Formula & Space group & Method & Atomic volume [Å3/atom] \\
\hline
NaPt$_{3}$B$_{2}$ & P6/mmm & r²SCAN & 14 \\